Computed values

[r²SCAN+rVV10] ZrRuP2 (space group Cm): total magnetic moment = 0.00 μB per formula unit
[r²SCANh] HgGaO2 (space group C2/m): total magnetic moment per formula unit = 0.00 μB